Calculated properties

Sr₂FeO₃F (P4/nmm), neutral strontium-site vacancy, site 2c at 0.25 0.25 0.38, Sr-rich; r2SCAN+U; net magnetic moment change Δμ: 2 Bohr magnetons